First-principles data

the magnesium cadmium carbide Mg$_{5}$Cd$_{3}$C$_{4}$ (P-43m) was studied in HISS, where its unit cell volume equals 168.7 Å³ and its number of formula units Z equals 1.

Within r2SCAN, intermetallic AgCd$_{5}$ (Cm) is found to have a unit cell volume of 243.7 Å³ and a number of atoms in the cell of 12.

AgRb2GaF6 (P-3m1) was studied in LDA, where its unit cell volume equals 173.1 Å³ and its number of atoms in the cell equals 10.

B2 RuNb (Pm-3m) was studied in PBEsol, where its unit cell volume equals 31.03 Å³ and its number of formula units Z equals 1.

Within SevenNet-0 (machine-learned potential), Ca2In3GaB4O14 (R3) is found to have a unit cell volume (hexagonal axes, 72 atoms) of 1141 Å³.

FrSnSbTe$_{3}$ (P2$_{1}$/m) was studied in r2SCAN+rVV10, where its unit cell volume equals 487.3 Å³ and its number of formula units Z equals 2.

Li$_{4}$Cd$_{2}$SiGeO$_{8}$ (Pm) was studied in MACE-MPA-0 (machine-learned potential), where its unit cell volume equals 191.5 Å³ and its number of formula units Z equals 1.

LuBN$_{2}$ (R-3c) was studied in r2SCAN, where its unit cell volume (hexagonal axes) equals 753.1 Å³ and its number of atoms in the cell equals 72.

GeSb2O7 (C2/c) was studied in r2SCAN+rVV10, where its unit cell volume equals 1717 Å³ and its number of atoms in the cell equals 160.

IF5 (Cmc21) was studied in rev-vdW-DF2, where its unit cell volume (Z = 4) equals 385.5 Å³ and its volume per atom equals 16.06 Å³.

Within SevenNet-l3i5 (machine-learned potential), Ge (Cmcm) is found to have a unit cell volume of 618.6 Å³ and a number of atoms in the cell of 24.

Within r2SCAN, In$_{4}$GaAs$_{4}$Sb (Cm) is found to have a unit cell volume of 569.7 Å³, a number of atoms in the cell of 20 and a volume per atom of 28.49 Å³.